r2SCAN gives tetragonal Ni1 Ti2 W1 (space group P4/mmm, no. 123) a volume of the conventional unit cell (Z = 1) of 58.76 Å³.
r²SCAN+rVV10 predicts that NiAs-type magnesium polonide has a volume of the conventional unit cell (Z = 2) of 113.4 Å³.
r2SCAN predicts that tetragonal B1 C1 Hf1 Zr1 (space group P4/mmm, no. 123) has a volume of the conventional unit cell (4 atoms) of 54.00 Å³.
HISS gives cubic ruthenium monoaluminide (space group P2$_1$3, no. 198) a volume of the conventional unit cell of 108.1 Å³, a number of formula units Z of 4 and a volume per atom of 13.51 Å³.